DFT results

According to r2SCAN, RhAsTe (Pca2_1) has an electric field gradient (EFG) Vzz at rhodium nuclei of -4.39 ×10²¹ V/m², a ηQ(Rh) of 0.13, an electric field gradient (EFG) Vzz at arsenic nuclei of 19.7 ×10²¹ V/m², a ηQ(As) of 0.08, an absolute value of eQV_zz/h at the arsenic nucleus of 148 MHz and a highest zero-field quadrupole resonance frequency of the As nuclei of 74.1 MHz.